DFT results

We ran HSE06 with spin–orbit coupling on electron carriers in Cd$_{2}$Hg$_{2}$MgTe$_{5}$ [I-4m2] and found that its Seebeck coefficient at 300 K (doping 1e+18 per cm³) is -183 μV/K and its Seebeck coefficient at 300 K (doping 1e+19 per cm³) is -59 μV/K. When Ga$_{3}$RhSc$_{4}$ [P4/mmm] is calculated with r2SCAN meta-GGA, the field gradient Vzz (Rh) is -2.40 ×10²¹ V/m² and the field gradient's asymmetry (Rh) is 0.00. When Li$_{3}$PO$_{4}$(110)/LuNbO$_{4}$(110), coincidence cell 2 is calculated with r2SCAN+rVV10 with HSE06 band edges, the valence offset (film less substrate) is -0.298 eV and the conduction offset (film less substrate) is 2.46 eV. We ran HSE06 hybrid DFT on Fe$_\text{Ni}$ (site 2 of 2) in Al$_{4}$CuNi$_{2}$Pt [Pmmm] (1 out of 8) and found that its density of states within about 0.4 eV of the Fermi level is 0.257 states/eV per atom, its spin polarisation near the Fermi level is -2.40 %, its net spin moment of the cell is 1.721 μB and its largest spin moment on one atom is 2.064 μB. When BaAgO2 [Cmmm] is calculated with SG4, the density of states within about 0.2 eV of the Fermi level is 0.455 states/eV per atom. When GdScO$_{3}$(001)/BiFeO$_{3}$(11-20), coincidence cell 2 is calculated with r2SCAN+rVV10 with HSE06 band edges (remark: 4f levels left out), the valence offset (film less substrate) is -0.501 eV and the conduction offset (film less substrate) is 2.40 eV. We ran r2SCAN+SOC on Al$_{2}$CuPd [Fm-3m] (remark: doubtful: it includes the strain energy of another functional's geometry) and found that its formation energy is -0.57 eV per atom. We ran PBEsol+DMFT at 600 K on O$_{7}$SrV$_{3}$ [Pmmn] and found that its magnetic ions' share of the states at the poorer edge of the gap by DMFT, taken as 0 if there is no gap or a wide band sets it is 81 %. When TlScSe2 [P63/mmc] (temperature: 900, bands: hse06, carriers: electrons, doping: 19) is calculated with strained cells' stresses (r2SCAN), the longitudinal modulus, as AMSET was given it is 83 GPa. When La$_\text{Hg}$ in Cd$_{2}$HgSe$_{3}$ [Cc] (Δμ at the growth limit of lowest defect ΔH$_{f}$) is calculated with r2SCAN+rVV10 with HSE06 band edges, the formation energy with Fermi level at valence band top (charge +1) is 0.56 eV and the formation energy with Fermi level at valence band top (charge 0) is 1.49 eV. When Ga$_{2}$Mn$_{5}$V [I4/mmm] is calculated with r2SCAN meta-GGA, the quadrupole coupling size (Ga) is 19.3 MHz and the highest NQR line (Ga) is 9.63 MHz. When Ir(110) on Cu$_{3}$TaS$_{4}$(110) is calculated with r2SCAN+rVV10, the shortest distance across is 2.20 Å and the interface dipole is -0.939 eV. When the (10-12) surface of CuPbSm [P6$_{3}$mc] (another termination) is calculated with r2SCAN meta-GGA, the surface energy is 1.09 J/m². When Br$_{5}$IK$_{6}$ [C2/m] is calculated with r2SCAN+rVV10, the rms displacement along one axis at 298 K (K) is 0.168 Å, the rms displacement along one axis at 298 K (I) is 0.163 Å and the rms displacement along one axis at 298 K (Br) is 0.166 Å. When a-SiBO$_{x}$N$_{y}$ (Si:B = 86:14, O:N = 21:79) is calculated with r2SCAN meta-GGA (remark: a learned potential made the glass), the static dielectric constant is 7.427. When the 119Sn Mössbauer resonance in AsKSnTe$_{3}$ [P2$_{1}$/m] is calculated with r2SCAN+rVV10, the isomer shift against CaSnO3 or SnO2 (Sn) is 2.76 mm/s, the quadrupole splitting (Sn) is 0.77 mm/s, the field gradient Vzz (Sn) is -9.19 ×10²¹ V/m² and the field gradient's asymmetry (Sn) is 0.25. We ran r2SCAN+rVV10 on a-Si$_{0.7}$Y$_{0.3}$O$_{1.85}$ (remark: a learned potential made the glass) and found that its density is 3.26 g/cm³. We ran r2SCAN meta-GGA on As$_{2}$CoSrV [I-4m2] (remark: metallic, and in good metals electrons carry most of the heat) and found that its bulk over shear modulus is 2.28, its longitudinal sound speed is 4.22 km/s, its transverse sound speed is 2.22 km/s, its mean sound speed is 2.48 km/s, its Debye temperature is 272 K and its minimum lattice thermal conductivity is 0.65 W/(m K). We ran r2SCAN+rVV10 on MgZrSb2 [P-3m1] and found that its unscreened plasma energy of free electrons is 3.34 eV, its least unscreened plasma energy over polarisations is 2.39 eV, its lowest plasmon is 15.62 eV, its sunlight absorbed by an opaque piece is 52 %, its daylight through a 10 nm film is 41 % and its width of hyperbolic range is 0.00 eV. We ran r2SCAN meta-GGA on Ca3Fe4Ge4 [I-43m] and found that its field gradient Vzz (Ca) is -4.89 ×10²¹ V/m², its field gradient's asymmetry (Ca) is 0.00, its quadrupole coupling size (Ca) is 4.82 MHz, its highest NQR line (Ca) is 1.03 MHz, its field gradient Vzz (Fe) is -4.78 ×10²¹ V/m² and its field gradient's asymmetry (Fe) is 0.00. We ran r2SCAN with HSE06 band edges on C$_\text{As}$ in löllingite (As$_{2}$Fe) (remark: further charges may be stable) and found that its transition level above valence band (+2/+1) is 0.48 eV, its transition level below conduction band (+2/+1) is 0.82 eV, its transition level above valence band (+1/0) is 0.62 eV, its transition level below conduction band (+1/0) is 0.69 eV, its transition level above valence band (0/-1) is 1.27 eV and its transition level below conduction band (0/-1) is 0.04 eV. When interstitial H in Be3Ge2SiAs6 [I-42d] is calculated with r2SCAN+rVV10, against HSE06's band edges, the defect's deepest level, from the nearer band edge is 0.68 eV, the defect's donor level, below the conduction-band bottom is 0.68 eV, the defect's acceptor level, above the valence-band top is 0.68 eV and the formation energy of interstitial H⁺ at the valence-band top is 1.45 eV. We ran r2SCAN shifted to the HSE06 gap on Ag3VS4 [C2/c] and found that its refractive index at 589 nm (at 4° from a) is 3.26, its refractive index at 589 nm (nearly perpendicular to the ab plane) is 3.68 and its refractive index at 589 nm (along b) is 4.01. When Cu$_{2}$Pa$_{3}$Si$_{4}$ [C2/m] is calculated with r2SCAN meta-GGA, the plasma frequency is 1.99 eV, the rms Fermi velocity is 1.89 ×10⁵ m/s, the resistivity times mean free path is 26.1 ×10⁻¹⁶ Ω m², the lowest plasma frequency is 1.66 eV, the highest plasma frequency is 2.29 eV and the resistivity times mean free path along best axis is 20.9 ×10⁻¹⁶ Ω m². When C$_{2}$GeHf$_{4}$Zn [P-6m2] is calculated with r2SCAN meta-GGA, the unscreened plasma energy of free electrons is 3.74 eV, the least unscreened plasma energy over polarisations is 1.33 eV, the lowest plasmon is 18.27 eV, the sunlight absorbed by an opaque piece is 44 %, the daylight through a 10 nm film is 29 % and the width of hyperbolic range is 0.00 eV. When C10H8CoN2O6V2 [P-1] is calculated with r2SCAN+rVV10, the energy above hull is 177 meV/atom, the cohesive energy is 5.42 eV/atom and the density is 2.16 g/cm³. When the (0001) surface of hexagonal Al$_{2}$BaO$_{4}$ [P6$_{3}$] (top layer BaO, then Ba$_{3}$O$_{3}$, from the bulk band edges) is calculated with r2SCAN meta-GGA, the surface electron affinity is 0.42 eV. When La$_{4}$STe$_{3}$ [Cmmm] is calculated with r2SCAN+rVV10, the interband ε2 (0.5 eV) is 67, the interband ε2 (0.75 eV) is 36, the interband ε2 (1 eV) is 19, the interband ε2 (1.25 eV) is 9.6, the interband ε2 (1.5 eV) is 5.5 and the interband ε2 (2 eV) is 3.0. We ran HSE06 with spin–orbit coupling on electron carriers in AgInTe$_{4}$Zn$_{2}$ [I-42m] and found that its highest power factor over relaxation time (with a coefficient of at least 100 microvolt per K, 600 K) is 3.4 ×10¹⁰ W/(m K² s) and its highest power factor over relaxation time (with a coefficient of at least 100 microvolt per K, 900 K) is 8.8 ×10¹⁰ W/(m K² s). When orthorhombic N$_{2}$SiZn [Pna2$_{1}$] is calculated with r2SCAN meta-GGA, the density is 4.91 g/cm³, the energy above competing phases is -207 meV/atom and the cohesive energy is 4.88 eV/atom. When C10H11N3OS [P-1] is calculated with r2SCAN+rVV10, the electron density of states mass is 10 m_e, the effective density of conduction states at 300 K is 8.3e+20 per cm³, the distance to the next conduction band is 0.39 eV, the hole mass is 19 m_e, the hole density of states mass is 16 m_e and the effective density of valence states at 300 K is 1.6e+21 per cm³. We ran r2SCAN+rVV10 on K$_{7}$Na$_{7}$Nb$_{12}$O$_{28}$Ta$_{2}$ [P-3] and found that its density is 6.02 g/cm³, its energy above competing phases is 27 meV/atom and its cohesive energy is 5.87 eV/atom.